Simulation summary

Q: What does HSE06 hybrid DFT give for Hf2 K1 N4 Y1 [R3̄m] (temperature: 300)?
A: The lattice thermal conductivity in its best direction at 300 K by the Boltzmann equation in HSE06 is 19.32 W/(m K), the mean lattice thermal conductivity with one isotope of each element at 300 K by the Boltzmann equation in HSE06 is 14.57 W/(m K), the share of the heat-carrying phonons' scattering that is by four-phonon collisions at 300 K by the Boltzmann equation in HSE06 is 8.3 %, the free path beyond which half of the heat is carried at 300 K by the Boltzmann equation in HSE06 is 25.5 nm, the lattice thermal conductivity along a at 300 K by the Boltzmann equation in HSE06 is 19.32 W/(m K) and the lattice thermal conductivity along b at 300 K by the Boltzmann equation in HSE06 is 19.32 W/(m K).

Task: estimate the HSE06 hybrid DFT result for Mn1 S4 Sc2 [Fd3̄m] (temperature: 300) (remark: without scattering by spins).
Answer: lattice thermal conductivity in its best direction at 300 K by the Boltzmann equation in HSE06 9.59 W/(m K), mean lattice thermal conductivity with one isotope of each element at 300 K by the Boltzmann equation in HSE06 9.61 W/(m K), lattice thermal conductivity along a at 300 K by the Boltzmann equation in HSE06 9.59 W/(m K), lattice thermal conductivity along b at 300 K by the Boltzmann equation in HSE06 9.59 W/(m K) and lattice thermal conductivity along c at 300 K by the Boltzmann equation in HSE06 9.59 W/(m K)

Task: estimate the HSE06 hybrid DFT result for Dy1 O4 Pa1 [P4/mmm].
Answer: lattice thermal conductivity in its best direction at 300 K by the Boltzmann equation in HSE06 11.04 W/(m K)

Q: What does HSE06 hybrid DFT give for Al1 O3 Rh1 [C2/m]?
A: The lattice thermal conductivity in its best direction at 300 K by the Boltzmann equation in HSE06 is 108.28 W/(m K).

Q: What does HSE06 hybrid DFT give for ordered In₀.₇₅Al₀.₂₅P [P4̄3m] (temperature: 300, grain: 2)?
A: The lattice thermal conductivity in its best direction at 300 K by the Boltzmann equation in HSE06 is 40.85 W/(m K), the mean lattice thermal conductivity with one isotope of each element at 300 K by the Boltzmann equation in HSE06 is 41.12 W/(m K), the share of the heat-carrying phonons' scattering that is by four-phonon collisions at 300 K by the Boltzmann equation in HSE06 is 17.2 %, the free path beyond which half of the heat is carried at 300 K by the Boltzmann equation in HSE06 is 501.5 nm, the lattice thermal conductivity along a at 300 K by the Boltzmann equation in HSE06 is 40.85 W/(m K) and the lattice thermal conductivity along b at 300 K by the Boltzmann equation in HSE06 is 40.85 W/(m K).

Task: estimate the HSE06 hybrid DFT result for Ba1 Cu1 S3 Y1 [Cmcm].
Answer: lattice thermal conductivity in its best direction at 300 K by the Boltzmann equation in HSE06 3.59 W/(m K)

Q: What does HSE06 hybrid DFT give for ordered Cs₀.₅Na₀.₅VSi₂O₆ [C2/m] (temperature: 300) (remark: without scattering by spins)?
A: The lattice thermal conductivity in its best direction at 300 K by the Boltzmann equation in HSE06 is 15.51 W/(m K), the mean lattice thermal conductivity with one isotope of each element at 300 K by the Boltzmann equation in HSE06 is 10.54 W/(m K), the lattice thermal conductivity along a at 300 K by the Boltzmann equation in HSE06 is 15.50 W/(m K), the lattice thermal conductivity along b at 300 K by the Boltzmann equation in HSE06 is 14.40 W/(m K) and the lattice thermal conductivity along c at 300 K by the Boltzmann equation in HSE06 is 2.07 W/(m K).

Q: What does HSE06+D3 give for hafnium diselenide [P3̄m1] (temperature: 300)?
A: The lattice thermal conductivity in its best direction at 300 K by the Boltzmann equation in HSE06 is 12.34 W/(m K), the mean lattice thermal conductivity with one isotope of each element at 300 K by the Boltzmann equation in HSE06 is 9.42 W/(m K), the share of the heat-carrying phonons' scattering that is by four-phonon collisions at 300 K by the Boltzmann equation in HSE06 is 5.2 %, the free path beyond which half of the heat is carried at 300 K by the Boltzmann equation in HSE06 is 65.6 nm, the lattice thermal conductivity along a at 300 K by the Boltzmann equation in HSE06 is 12.34 W/(m K) and the lattice thermal conductivity along b at 300 K by the Boltzmann equation in HSE06 is 12.34 W/(m K).

Q: What does HSE06 hybrid DFT give for F1 Ga1 O4 V2 [C2/m] (temperature: 300) (remark: without scattering by spins, k-mesh untested)?
A: The lattice thermal conductivity in its best direction at 300 K by the Boltzmann equation in HSE06 is 32.69 W/(m K), the mean lattice thermal conductivity with one isotope of each element at 300 K by the Boltzmann equation in HSE06 is 17.08 W/(m K), the lattice thermal conductivity along a at 300 K by the Boltzmann equation in HSE06 is 9.41 W/(m K), the lattice thermal conductivity along b at 300 K by the Boltzmann equation in HSE06 is 32.69 W/(m K) and the lattice thermal conductivity along c at 300 K by the Boltzmann equation in HSE06 is 8.71 W/(m K).

Task: estimate the HSE06 hybrid DFT result for orthorhombic lanthanum scandate.
Answer: lattice thermal conductivity in its best direction at 300 K by the Boltzmann equation in HSE06 5.40 W/(m K)

Q: What does HSE06 hybrid DFT give for alpha-cesium monoantimonide (temperature: 300)?
A: The lattice thermal conductivity in its best direction at 300 K by the Boltzmann equation in HSE06 is 0.37 W/(m K), the mean lattice thermal conductivity with one isotope of each element at 300 K by the Boltzmann equation in HSE06 is 0.25 W/(m K), the share of the heat-carrying phonons' scattering that is by four-phonon collisions at 300 K by the Boltzmann equation in HSE06 is 16.0 %, the free path beyond which half of the heat is carried at 300 K by the Boltzmann equation in HSE06 is 4.7 nm, the lattice thermal conductivity along a at 300 K by the Boltzmann equation in HSE06 is 0.18 W/(m K) and the lattice thermal conductivity along b at 300 K by the Boltzmann equation in HSE06 is 0.37 W/(m K).